LaCoGa6 [P4/mmm] by r²SCAN → calculated band gap 0.00 eV
In3Au2Sr2 [#12] by r²SCAN → Sr-site V_zz -3.51 ×10²¹ V/m², EFG asymmetry (Sr) 0.97, magnitude of C_Q(Sr) 25.9 MHz, position of the highest-frequency peak in the strontium NQR spectrum 3.96 MHz
Zr2Pt2SnGe [Pm] by r²SCAN → slope of E_g versus pressure 10.7 meV/GPa, calculated V(dE_g/dV) -1.62 eV, calculated change in the smallest direct energy gap per unit volumetric strain -1.62 eV, incompressibility K 151 GPa
Sn4InIr3Ba2 [#115] by r²SCAN → nearest-neighbour Ir–Sn distance 2.67 Å, nearest-neighbour In–Sn distance 2.84 Å, nearest-neighbour Ba–Sn distance 3.54 Å